Computed values

Calculations on high-pressure clinoenstatite (MgSiO3) (space group C2/c) with DD-r²SCANH yield a DD-r²SCANH direct–fundamental gap difference Eg,dir − Eg of 0.14 eV.
Calculations on CdAlSbS (space group Pca21) with DD-r²SCANH with spin-orbit coupling yield a DD-r²SCANH direct–fundamental gap difference Eg,dir − Eg of 0.00 eV.